Computed values

DFT-r2SCAN gives La2Ni4AuGe3 (space group #115) a ħω_p of 3.93 eV, a root-mean-square Fermi velocity of 3.71 ×10⁵ m/s, a product of resistivity and mean free path of 12.8 ×10⁻¹⁶ Ω m², a lowest plasma frequency ωp of 2.61 eV, a ħω_p (max) of 4.45 eV and a ρλ along the most favorable axis of 10.2 ×10⁻¹⁶ Ω m².
r2SCAN+rVV10 gives SrSnP (space group #129) a first-neighbor distance r(Sn–P) of 2.46 Å and a first-neighbor distance r(Sr–P) of 3.05 Å.
DFT-r2SCAN gives Ca3FeN3 (space group #176) (T = 600 K) a lattice thermal conductivity along the a axis of 2.7 W/(m·K), a b-axis lattice thermal conductivity of 2.7 W/(m·K) and a lattice thermal conductivity κl in the c direction of 4.0 W/(m·K).
r2SCAN+rVV10 gives CrTeBr (space group P3m1) a K0 of 26 GPa.
r2SCAN+rVV10 with HSE06 band edges predicts that Si vacancy in Ag2ZnSiTe4 (space group I-4) (remark: further charges may be stable) has a number of singly occupied orbitals in the +2 charge state of 0.00, a number of singly occupied orbitals in the -1 charge state of 1, a number of singly occupied orbitals in the -2 charge state of 2 and a number of singly occupied orbitals in the -3 charge state of 1.
r2SCAN+rVV10 predicts that Tm2Te5 (space group #63) has a volume of 28.7 Å³ per atom.
DFT-r2SCAN gives Pt3CuAg2 (space group #164) a Re εr at 633 nm wavelength of -9.9 and an absorptive part ε2 of the complex permittivity for 633 nm light of 16.
DFT-PBEsol gives BeMg3Te4 (space group #8) (uniaxial [010] strain of -1%) a lowest zone-center optical phonon frequency (negative if imaginary) of 36.13 cm⁻¹, an ε∞ (isotropic average) of 6.167 and a direction-averaged n(0) of 2.483.